First-principles data

Co8InSiAl6 (Fmmm, orthorhombic) by PBEsol => volume of the conventional unit cell 742.0 Å³, number of atoms in the cell 64
La3Ga3Ge (Imm2) by r2SCAN => unit cell volume 366.2 Å³, number of atoms in the cell 14, volume per atom 26.16 Å³
Ba2RuAlO6 (Fm-3m, cubic) by MACE-MPA-0 (machine-learned potential) (remark: not the ground state) => volume of the conventional unit cell (Z = 4) 508.9 Å³
SrNi2As2 (I4/mmm, tetragonal) by PBEsol => cell volume V (10 atoms) 171.2 Å³
LaAuSi (P63/mmc, hexagonal) by PBEsol => unit-cell volume (6 atoms) 135.6 Å³, volume per atom 22.61 Å³
K2Sc6Se6S3 (P63/mcm) by r2SCAN => unit cell volume 822.1 Å³, number of atoms in the cell 34
GdNi7O12 (Im-3, cubic) by r2SCAN => conventional cell volume 367.2 Å³, number of formula units Z 2, volume per atom 9.180 Å³
Pb2GeSi5 (Cm, monoclinic) by r2SCAN => conventional cell volume 394.8 Å³, number of formula units Z 2
Ca4Pt (Pm-3m) by PET-OMat-S (machine-learned potential) => conventional cell volume 182.0 Å³, number of formula units Z 1
GaCrSe3 (Pnma, orthorhombic) by PBE => conventional cell volume (Z = 4) 494.2 Å³, volume per atom 24.71 Å³
MnIrCoSi (Imm2, orthorhombic) by HSE06 => volume of the conventional unit cell 100.2 Å³, number of atoms in the cell 8
alpha-HScO2 (Pnma, orthorhombic) by PBE => conventional cell volume 161.5 Å³, number of formula units Z 4
In2PAs (P3m1, trigonal) by PBEsol => cell volume 214.1 Å³, number of formula units Z 2
Nb4Fe7Ge (P-3m1, trigonal) by r2SCAN => unit cell volume (12 atoms) 165.2 Å³
CoIr (Pmma, orthorhombic) by r2SCAN => cell volume (Z = 2) 50.56 Å³
CuInSb (I4mm, tetragonal) by PBEsol => unit cell volume 124.3 Å³, number of atoms in the cell 6